compound & space group & functional & hyperbolic bandwidth [eV] & chroma in the L*a*b* color space & CIE L* & CIELAB a* & yellowness (b*) & smallest principal value of ħω_p [eV] \\
\hline
ordered PtIn$_{0.5}$Ga$_{0.5}$ & P2$_{1}$/m, #11 & r²SCAN & 0.00 & 2 & 77 & 2 & 2 & 4.94 \\